Simulation summary

At the HSE06 with r2SCAN's spin-orbit shift level, the PtTeS/MoSTe vdW heterojunction (remark: unreliable, as it has next to no gap) shows a computed energy gap of MoSTe of 1.49 eV and a computed energy gap of PtTeS of 1.23 eV.
At the HSE06 with r2SCAN's spin-orbit shift level, the BiOCl/HgI₂ vdW heterojunction shows a computed energy gap of HgI₂ of 2.56 eV and a computed energy gap of BiOCl of 3.51 eV.
According to HSE06 with r2SCAN's spin-orbit shift, the HfSeS/MoSSe vdW heterojunction has a computed energy gap of MoSSe of 1.938 eV and a computed energy gap of HfSeS of 1.411 eV.
At the HSE06 with r2SCAN's spin-orbit shift level, WSeTe on ZrSeS (remark: unreliable, as it has next to no gap) shows a computed energy gap of ZrSeS of 1.38 eV and a computed energy gap of WSeTe of 1.49 eV.
According to HSE06 with r2SCAN's spin-orbit shift, Mo0.25W0.75S2 on MoSTe has a computed energy gap of MoSTe of 1.49 eV and a computed energy gap of Mo₀.₂₅W₀.₇₅S₂ of 2.05 eV.
At the HSE06 with r2SCAN's spin-orbit shift level, the BiITe/Cu₂WS₄ vdW heterojunction shows a computed energy gap of Cu₂WS₄ of 2.48 eV and a computed energy gap of BiITe of 1.17 eV.
According to HSE06 with r2SCAN's spin-orbit shift, the BiTeBr/phosphorene vdW heterojunction (remark: unreliable, as it has next to no gap) has a computed energy gap of phosphorene of 1.55 eV.
At the HSE06 with r2SCAN's spin-orbit shift level, the MoS₂/SbI₃ vdW heterojunction shows a computed energy gap of SbI₃ of 2.416 eV and a computed energy gap of MoS₂ of 2.074 eV.
At the HSE06 with r2SCAN's spin-orbit shift level, the GeI₂/SnS vdW heterojunction shows a computed energy gap of SnS of 2.126 eV and a computed energy gap of GeI₂ of 2.665 eV.
According to HSE06 with r2SCAN's spin-orbit shift, the PbBi₂Te₄/Bi₂Se₃ vdW heterojunction has a computed energy gap of Bi₂Se₃ of 0.915 eV.